DFT results

DFT-PBEsol run on Na5H4F (space group R-3m, #166) finished: conventional cell volume (hexagonal axes) = 402.5 Å³, number of atoms in the cell = 30, volume per atom = 13.42 Å³
DFT-PBEsol run on TeO3 (space group R-3c) finished: unit cell volume (hexagonal axes) = 276.6 Å³, number of formula units Z = 6, volume per atom = 11.52 Å³
r2SCAN+rVV10 run on C11H11NO4 (space group P21, #4) finished: unit-cell volume (54 atoms) = 486.0 Å³
DFT-PBEsol run on Mn8Ru4Si3Ge (space group P-43m, #215) (remark: doubtful) finished: unit cell volume = 190.3 Å³, number of atoms in the cell = 16, volume per atom = 11.90 Å³
DFT-PBEsol run on Rb3AgBr2 (rubidium silver bromide) (space group I4/mmm, #139) finished: cell volume = 500.2 Å³, number of formula units Z = 2
DFT (LDA) run on ScNi2Cd (space group Fm-3m) finished: cell volume (16 atoms) = 224.6 Å³
DFT-HSE06 run on La2NiH6 (space group I4/mmm) finished: cell volume V (18 atoms) = 188.1 Å³
DFT-r2SCAN run on Ba5LaAu2Sc3O10 (space group Cmcm) finished: volume of the unit cell (84 atoms) = 1615 Å³
RPBE run on Ga5AlPSb5 (space group Cm, #8) finished: unit cell volume = 715.1 Å³, number of atoms in the cell = 24
DFT-r2SCAN run on Ga4Se3STe2 (space group Cm) finished: unit cell volume (20 atoms) = 567.3 Å³
r2SCAN+U run on SrLa2MnO6 (strontium lanthanum manganese oxide) (space group Pmmn, #59) finished: unit cell volume = 270.6 Å³, number of atoms in the cell = 20
DFT-HSE06 run on Na2SnTeO6 (space group P21/c) finished: cell volume (20 atoms) = 227.6 Å³
r2SCAN+rVV10 run on NiCoMoS4 (nickel cobalt molybdenum sulfide) (space group I-4, #82) finished: volume of the conventional unit cell (Z = 16) = 1758 Å³
RPBE run on In2PAs (space group R3m, #160) finished: volume of the conventional unit cell (hexagonal axes) = 704.3 Å³, number of formula units Z = 6
PET-OMat-S+D3(BJ) (machine-learned potential) run on Mg2CdZnS4 (magnesium cadmium zinc sulfide) (space group P-42m, #111) finished: cell volume V = 177.7 Å³, number of formula units Z = 1, volume per atom = 22.21 Å³
DFT (LDA) run on VTiS3Se (space group P3m1) (remark: doubtful) finished: unit cell volume = 102.0 Å³, number of formula units Z = 1
PET-OMAD-S (machine-learned potential) run on AuPbBi (space group F-43m) finished: conventional cell volume = 334.6 Å³, number of formula units Z = 4
DFT-PBEsol run on Fe3Cd2B2 (iron cadmium boride) (space group Cmmm, #65) finished: cell volume (14 atoms) = 162.3 Å³
SevenNet-l3i5 (machine-learned potential) run on Zn4GeSiO8 (space group P3m1) finished: unit cell volume = 160.0 Å³, number of atoms in the cell = 14, volume per atom = 11.43 Å³
DFT-PBEsol run on Cd4S2SeTe (space group I-42m, #121) finished: unit-cell volume = 890.7 Å³, number of formula units Z = 4
DFT-HSE06 run on Sc-Zr-Zn-Hg compound Sc8Zr2ZnHg (space group I4/mmm, #139) finished: unit cell volume = 561.5 Å³, number of formula units Z = 2, volume per atom = 23.39 Å³
SevenNet-l3i5 (machine-learned potential) run on Si2GeO6 (space group C222, #21) finished: unit cell volume (18 atoms) = 267.8 Å³
DFT-r2SCAN run on BaCaTi2O6 (barium calcium titanium oxide) (space group Amm2, #38) finished: volume of the conventional unit cell = 245.1 Å³, number of formula units Z = 2, volume per atom = 12.26 Å³
DFT-PBE run on Fe-Co-Ni compound Fe3Co2Ni (space group Cmmm, #65) finished: unit cell volume (12 atoms) = 137.7 Å³
PET-OMAD-S (machine-learned potential) run on In5GaAs2P4 (space group P1) finished: unit-cell volume = 304.0 Å³, number of atoms in the cell = 12, volume per atom = 25.33 Å³
DFT-PBE run on La4Ti3O12 (space group R-3) finished: unit cell volume (hexagonal axes, Z = 3) = 715.9 Å³, volume per atom = 12.56 Å³
DFT-r2SCAN run on Ca-Pt-Zn-Ga compound Ca2PtZn4Ga3 (space group P-4m2, #115) finished: unit cell volume (Z = 1) = 186.8 Å³
PET-OMat-S+D3(BJ) (machine-learned potential) run on Sb4Se3STe2 (space group Pm, #6) finished: unit cell volume = 276.2 Å³, number of atoms in the cell = 10, volume per atom = 27.62 Å³
DFT-PBEsol run on Hf2IrSi2 (space group P4/mbm) finished: unit cell volume = 159.4 Å³, number of formula units Z = 2
PET-OMAD-S (machine-learned potential) run on Ag2CuPS4 (space group I-4, #82) finished: volume of the unit cell = 307.9 Å³, number of atoms in the cell = 16
SOGGA run on Ge7C (space group Amm2, #38) finished: cell volume (Z = 2) = 313.9 Å³
PET-OMat-S (machine-learned potential) run on Zn-Au-Sn compound ZnAu2Sn (space group Fm-3m, #225) finished: unit cell volume = 313.5 Å³, number of formula units Z = 4